First-principles data

r2SCAN meta-GGA run on LuNiSi2 (Cmcm) finished: phonon energy below which half of the resistivity at 77 K lies = 12 meV